Computed values

According to MACE-MPA-0+D3(BJ) (machine-learned potential), 57R-SiC (space group R3m) has a unit-cell volume (hexagonal axes, Z = 57) of 1180 Å³.
According to r²SCAN, Mg3SbN (space group Pm-3m) has a cell volume of 81.95 Å³, a number of atoms in the cell of 5 and a volume per atom of 16.39 Å³.
According to GGA-PBEsol, Ni2SnSb (space group P-6m2) has a unit cell volume of 66.89 Å³, a number of formula units Z of 1 and a volume per atom of 16.72 Å³.
According to r²SCAN+rVV10, Rb2CeI4Br2 (space group C2/m) has a unit-cell volume (18 atoms) of 735.1 Å³.
According to GGA-PBEsol, GaAl2P2As (space group P3m1) has a cell volume V of 126.9 Å³ and a number of atoms in the cell of 6.
According to GGA-PBEsol, AlIn3N4 (space group P-43m) has a volume of the conventional unit cell of 112.3 Å³ and a number of formula units Z of 1.
At the OFR2 level, CuFeSe2 (space group P-42m) shows a unit cell volume of 157.8 Å³, a number of atoms in the cell of 8 and a volume per atom of 19.73 Å³.
According to r²SCAN+rVV10, K2Ge3Cl8 (space group C2/m) has a cell volume of 746.7 Å³, a number of formula units Z of 2 and a volume per atom of 28.72 Å³.
According to vdW-DF-cx, hexagonal-diamond Ge (space group P63/mmc) has a unit-cell volume of 95.57 Å³, a number of atoms in the cell of 4 and a volume per atom of 23.89 Å³.
According to AM05, Mo has a conventional cell volume of 30.48 Å³ and a number of atoms in the cell of 2.
At the r²SCAN level, In4SbTe3S (space group Cm) shows a conventional cell volume of 529.0 Å³ and a number of formula units Z of 2.
At the GFN1-xTB (tight binding) level, NbMo3Se8 (space group Pmm2) (remark: doubtful: it relaxed to a cell whose proportions differ from the given one's by over 8%) shows a unit cell volume (12 atoms) of 230.7 Å³.
At the PET-MAD-S 1.6+D3(BJ) (machine-learned potential) level, La2YF3Br6 (space group C2/m) (remark: doubtful: it relaxed to a cell whose proportions differ from the given one's by over 8%) shows a unit cell volume of 696.1 Å³, a number of atoms in the cell of 24 and a volume per atom of 29.00 Å³.
At the LDA level, Mg2Si (space group Fm-3m) shows a unit cell volume (Z = 4) of 245.3 Å³ and a volume per atom of 20.44 Å³.
According to r²SCAN+rVV10, Li8TeCl6 (space group Fm-3m) has a volume of the unit cell (60 atoms) of 1217 Å³ and a volume per atom of 20.28 Å³.
At the r²SCAN level, CaMgSiS4 (space group Pnma) shows a volume of the conventional unit cell (28 atoms) of 632.8 Å³ and a volume per atom of 22.60 Å³.
According to MS-PBEl, Mg4Sb2O (space group I4/mmm) has a unit cell volume (14 atoms) of 274.6 Å³.
At the GGA-PBEsol level, SrCaLa2CoTe2O12 (space group R3) shows a volume of the unit cell (hexagonal axes) of 723.6 Å³ and a number of atoms in the cell of 57.
According to r²SCAN, MgZr2H6 (space group R-3m) has a cell volume (hexagonal axes, 27 atoms) of 243.0 Å³.
According to MACE-MPA-0 (machine-learned potential), In4GeO8 (space group C2/m) has a volume of the unit cell (26 atoms) of 367.7 Å³ and a volume per atom of 14.14 Å³.
At the r²SCAN level, Zn2Ga3AlO8 (space group R-3m) shows a cell volume V (hexagonal axes) of 425.5 Å³ and a number of formula units Z of 3.
According to HSE, MgPb2ZnTe4 (space group R3m) has a volume of the unit cell (hexagonal axes) of 916.8 Å³ and a number of atoms in the cell of 24.
At the r²SCAN level, LaY2Si2 (space group I4/mmm) shows a volume of the unit cell (Z = 2) of 274.5 Å³.
According to r²SCAN+rVV10, PrNi5 (space group P6/mmm) has a conventional cell volume (6 atoms) of 82.14 Å³.
According to r²SCAN+D4, Te3Cl2 (space group P2_1/c) has a conventional cell volume (Z = 4) of 629.4 Å³.
At the MACE-MPA-0 (machine-learned potential) level, LiTaO3 (space group Cmcm) shows a cell volume V (Z = 4) of 295.6 Å³.
At the SevenNet-l3i5 (machine-learned potential) level, CdMnS2 (space group P3m1) (remark: not the ground state) shows a cell volume of 96.74 Å³, a number of formula units Z of 1 and a volume per atom of 24.18 Å³.
According to HSE, Sc2CoIn (space group Cmmm) (remark: doubtful: it relaxed to a cell whose proportions differ from the given one's by over 8%) has a cell volume V (8 atoms) of 156.3 Å³.
At the r²SCAN+rVV10 level, Sc4Bi2O (space group I4/mmm) shows a cell volume of 291.6 Å³ and a number of atoms in the cell of 14.
According to r²SCAN, Ca5PdAu2 (space group Pbam) has a volume of the unit cell (Z = 2) of 442.9 Å³.
At the r²SCAN level, Y3AlO (space group Pm-3m) shows a unit-cell volume of 105.1 Å³, a number of atoms in the cell of 5 and a volume per atom of 21.02 Å³.
At the LDA level, ZnAl2Te4 (space group P-42m) shows a cell volume of 201.0 Å³ and a number of formula units Z of 1.